Simulation summary

ZrCrB4 (space group Cmmm) / DFT-r2SCAN / energy above the ground-state hull 0.0 meV per atom / atomization energy per atom 6.38 eV/atom / DOS at the Fermi level 0.22 per eV per atom / Sommerfeld parameter γ from the bare DOS at EF 3.06 mJ/(mol K²) / density ρ 5.70 g/cm³
B2 LiMg (space group Pm-3m) / DFT-r2SCAN / energy above the ground-state hull 0.0 meV per atom / atomization energy per atom 1.70 eV/atom / DOS at the Fermi level 0.39 per eV per atom / Sommerfeld parameter γ from the bare DOS at EF 1.86 mJ/(mol K²) / density ρ 1.28 g/cm³
tetragonal Sc2Ga2Al (space group P4/mbm) / DFT-r2SCAN / energy above the ground-state hull 0.0 meV per atom / atomization energy per atom 4.13 eV/atom / DOS at the Fermi level 0.54 per eV per atom / Sommerfeld parameter γ from the bare DOS at EF 6.30 mJ/(mol K²) / density ρ 4.57 g/cm³
monoclinic SrCaN (space group C2/m) / r²SCAN+rVV10 / energy above the ground-state hull 5 meV per atom / atomization energy per atom 3.81 eV/atom / DOS at the Fermi level 0.28 per eV per atom / Sommerfeld parameter γ from the bare DOS at EF 1.98 mJ/(mol K²) / density ρ 2.96 g/cm³
cubic ScZrIrAg (space group F-43m) / DFT-r2SCAN / energy above the ground-state hull 96 meV per atom / atomization energy per atom 5.51 eV/atom / DOS at the Fermi level 0.78 per eV per atom / Sommerfeld parameter γ from the bare DOS at EF 7.36 mJ/(mol K²) / density ρ 9.83 g/cm³ / SOC-corrected formation energy -0.581 eV/atom
orthorhombic ordered Hg0.75Cd0.25H (space group Immm) / r²SCAN+rVV10 / energy above the ground-state hull 145 meV per atom / atomization energy per atom 1.47 eV/atom / DOS at the Fermi level 0.17 per eV per atom / Sommerfeld parameter γ from the bare DOS at EF 0.82 mJ/(mol K²) / density ρ 6.89 g/cm³ / SOC-corrected formation energy 0.153 eV/atom
tetragonal FeNi5P (space group P4/mmm) / DFT-r2SCAN / energy above the ground-state hull 10 meV per atom / atomization energy per atom 4.77 eV/atom / DOS at the Fermi level 0.24 per eV per atom / Sommerfeld parameter γ from the bare DOS at EF 3.99 mJ/(mol K²) / density ρ 8.05 g/cm³
orthorhombic Ti3Au2Ga3 (space group Immm) / DFT-r2SCAN / energy above the ground-state hull 79 meV per atom / atomization energy per atom 4.10 eV/atom / DOS at the Fermi level 0.57 per eV per atom / Sommerfeld parameter γ from the bare DOS at EF 10.80 mJ/(mol K²) / density ρ 9.58 g/cm³ / SOC-corrected formation energy -0.433 eV/atom